Simulation summary

* Pt5Ni, slab cut parallel to the (010) plane, ~12 Å thick: PBEsol+DMFT electronic heat capacity coefficient γ 31.050 mJ/(mol K²)
* Y2Zr4Zn3N3 [No. 15]: r2SCAN meta-GGA energy above hull 63 meV/atom, cohesive energy 5.28 eV/atom, states at Fermi level 0.37 per eV per atom, unenhanced Sommerfeld coefficient 10.6 mJ/(mol K²), density 6.40 g/cm³
* V15Au [Pmmm]: r2SCAN meta-GGA energy above hull 14 meV/atom, cohesive energy 4.62 eV/atom, states at Fermi level 1.08 per eV per atom, unenhanced Sommerfeld coefficient 40.6 mJ/(mol K²), density 7.32 g/cm³, formation energy with spin-orbit coupling -0.034 eV/atom
* Sc5Zn2Bi [No. 140]: r2SCAN meta-GGA energy above hull 13 meV/atom, cohesive energy 3.62 eV/atom, states at Fermi level 0.71 per eV per atom, unenhanced Sommerfeld coefficient 13.44 mJ/(mol K²), density 5.40 g/cm³, formation energy with spin-orbit coupling -0.435 eV/atom
* Ti12Sb3Te [No. 47]: r2SCAN meta-GGA energy above hull 18 meV/atom, cohesive energy 4.56 eV/atom, states at Fermi level 0.74 per eV per atom, unenhanced Sommerfeld coefficient 28.0 mJ/(mol K²), density 6.24 g/cm³, formation energy with spin-orbit coupling -0.423 eV/atom
* Si0.7Ba0.2Y0.1O1.361N0.259 glass: r2SCAN+rVV10 (remark: a learned potential made the glass) vibrational entropy at 300 K 2.06 k_B per atom, zero-point energy 91.4 meV/atom
* CuAl [No. 12]: r2SCAN meta-GGA vibrational entropy (50 K) 3.8 J/(mol K), vibrational entropy (100 K) 16.0 J/(mol K), vibrational entropy (200 K) 39.8 J/(mol K), vibrational entropy (298 K) 57.0 J/(mol K), vibrational entropy (600 K) 90.2 J/(mol K), vibrational entropy (1000 K) 115.2 J/(mol K)
* Ba2Pt [No. 166]: r2SCAN+rVV10 isochoric heat capacity (50 K) 53.1 J/(mol K), isochoric heat capacity (100 K) 68.1 J/(mol K), isochoric heat capacity (200 K) 73.2 J/(mol K), isochoric heat capacity (298 K) 74.1 J/(mol K), isochoric heat capacity (600 K) 74.7 J/(mol K), isochoric heat capacity (1000 K) 74.7 J/(mol K)
* Mg4In5 [I4/mmm]: r2SCAN meta-GGA energy above hull 44 meV/atom, cohesive energy 2.18 eV/atom, states at Fermi level 0.33 per eV per atom, unenhanced Sommerfeld coefficient 6.93 mJ/(mol K²), density 5.27 g/cm³
* Ti3GeO [Pm-3m]: PBEsol+DMFT electronic heat capacity coefficient γ 29.375 mJ/(mol K²)
* NiAuCu2 [No. 160]: PBEsol+DMFT electronic heat capacity coefficient γ 10.268 mJ/(mol K²)
* europium hydride chloride (EuHCl) [No. 129]: r2SCAN meta-GGA vibrational entropy (50 K) 10.8 J/(mol K), vibrational entropy (100 K) 31.8 J/(mol K), vibrational entropy (200 K) 61.8 J/(mol K), vibrational entropy (298 K) 82.2 J/(mol K), vibrational entropy (600 K) 125.1 J/(mol K), vibrational entropy (1000 K) 160.5 J/(mol K)
* K3Zn2F7 [No. 139]: r2SCAN meta-GGA vibrational entropy (50 K) 28 J/(mol K), vibrational entropy (100 K) 107 J/(mol K), vibrational entropy (200 K) 251 J/(mol K), vibrational entropy (298 K) 354 J/(mol K), vibrational entropy (600 K) 552 J/(mol K), vibrational entropy (1000 K) 703 J/(mol K)
* LaTi2Si2C [No. 123]: PBEsol+DMFT electronic heat capacity coefficient γ 8.100 mJ/(mol K²)
* NbV4N2 [C2/m]: r2SCAN meta-GGA energy above hull 96 meV/atom, cohesive energy 5.81 eV/atom, states at Fermi level 0.69 per eV per atom, unenhanced Sommerfeld coefficient 11.34 mJ/(mol K²), density 6.66 g/cm³
* YZrCu2Ga2 [No. 187]: r2SCAN meta-GGA energy above hull 0.0 meV/atom, cohesive energy 4.43 eV/atom, states at Fermi level 0.38 per eV per atom, unenhanced Sommerfeld coefficient 5.40 mJ/(mol K²), density 6.91 g/cm³
* Zr2Fe3Sn [No. 194]: r2SCAN meta-GGA energy above hull 75 meV/atom, cohesive energy 5.02 eV/atom, states at Fermi level 0.50 per eV per atom, unenhanced Sommerfeld coefficient 7.14 mJ/(mol K²), density 7.86 g/cm³, formation energy with spin-orbit coupling -0.251 eV/atom
* Mo3MnAl2C2 [P3m1]: r2SCAN meta-GGA energy above hull 65 meV/atom, cohesive energy 5.49 eV/atom, states at Fermi level 0.46 per eV per atom, unenhanced Sommerfeld coefficient 8.56 mJ/(mol K²), density 6.84 g/cm³
* AgCu2SbO4 [No. 6]: PET-OMat, harmonic, at constant volume, on a structure that the potential relaxed and DFT didn't harmonic heat capacity at 298 K by a learned potential 162.4 J/(mol K)
* TiCo4Pt [No. 216], ε_biax = -1.5% in the (111) plane: PBEsol+DMFT electronic heat capacity coefficient γ 71.64 mJ/(mol K²)
* PtVSe5 [No. 63]: r2SCAN+rVV10 energy above hull 96 meV/atom, cohesive energy 3.97 eV/atom, states at Fermi level 0.21 per eV per atom, unenhanced Sommerfeld coefficient 3.43 mJ/(mol K²), density 7.12 g/cm³, formation energy with spin-orbit coupling -0.458 eV/atom
* VSn [No. 191]: PBEsol+DMFT electronic heat capacity coefficient γ 7.356 mJ/(mol K²)
* CaSrSb [No. 139]: PET-OMAD-S (machine-learned potential) lowest optical phonon at the zone centre (negative if imaginary) 66.44 cm⁻¹, mean linear thermal expansion coefficient at 300 K 22.41 10⁻⁶/K, thermal expansion coefficient across the c axis at 300 K 27.61 10⁻⁶/K, thermal expansion coefficient along the c axis at 300 K 12.02 10⁻⁶/K, mean Grüneisen parameter at 300 K 1.595, heat capacity at constant pressure at 300 K 75.48 J/(mol K)
* Sc8NSe3S3 [No. 166]: r2SCAN meta-GGA energy above hull 95 meV/atom, cohesive energy 5.38 eV/atom, states at Fermi level 0.40 per eV per atom, unenhanced Sommerfeld coefficient 14.2 mJ/(mol K²), density 4.08 g/cm³
* W2NiPt8 [No. 12]: r2SCAN meta-GGA energy above hull 63 meV/atom, cohesive energy 6.20 eV/atom, states at Fermi level 0.84 per eV per atom, unenhanced Sommerfeld coefficient 21.9 mJ/(mol K²), density 20.04 g/cm³, formation energy with spin-orbit coupling -0.179 eV/atom
* Zr2CoIr3Si4 [No. 115]: r2SCAN meta-GGA energy above hull 54 meV/atom, cohesive energy 6.52 eV/atom, states at Fermi level 0.44 per eV per atom, unenhanced Sommerfeld coefficient 10.4 mJ/(mol K²), density 10.14 g/cm³, formation energy with spin-orbit coupling -0.907 eV/atom
* CaPtIn [No. 62]: r2SCAN meta-GGA energy above hull 0.0 meV/atom, cohesive energy 4.33 eV/atom, states at Fermi level 0.42 per eV per atom, unenhanced Sommerfeld coefficient 2.97 mJ/(mol K²), density 8.66 g/cm³, formation energy with spin-orbit coupling -0.917 eV/atom
* WIr2Al8 [Immm]: r2SCAN meta-GGA energy above hull 17 meV/atom, cohesive energy 5.21 eV/atom, states at Fermi level 0.15 per eV per atom, unenhanced Sommerfeld coefficient 3.7 mJ/(mol K²), density 7.85 g/cm³, formation energy with spin-orbit coupling -0.562 eV/atom
* V4ZnC2As [No. 187], -0.75% uniaxial deformation along [11-20]: PBEsol+DMFT electronic heat capacity coefficient γ 11.408 mJ/(mol K²)
* lead aluminate (PbAl2O4) [No. 40]: r2SCAN meta-GGA isochoric heat capacity (50 K) 27.3 J/(mol K), isochoric heat capacity (100 K) 54.6 J/(mol K), isochoric heat capacity (200 K) 96.6 J/(mol K), isochoric heat capacity (298 K) 123.2 J/(mol K), isochoric heat capacity (600 K) 156.8 J/(mol K), isochoric heat capacity (1000 K) 167.3 J/(mol K)
* Cu14Sc14O37 [P1]: r2SCAN meta-GGA energy above hull 79 meV/atom, cohesive energy 5.65 eV/atom, states at Fermi level 0.10 per eV per atom, unenhanced Sommerfeld coefficient 15.0 mJ/(mol K²), density 4.69 g/cm³
* RhPt [No. 129]: PBEsol+DMFT electronic heat capacity coefficient γ 8.826 mJ/(mol K²)